Calculated properties

We ran PBE on FeCu3S8 (R-3, no. 148) and found that its total magnetic moment per formula unit is 0.00 Bohr magnetons. When BaGeSi3O9 (P-6c2, no. 188) is calculated with PBEsol, the total magnetic moment per formula unit is 0.00 Bohr magnetons. When MnCdSe2 (R-3m, no. 166) is calculated with RPBE, the total magnetic moment per formula unit is 0.00 Bohr magnetons. When CrTe2F (R-3m, no. 166) is calculated with r²SCAN+rVV10, the total magnetic moment per formula unit is 3.0 μB.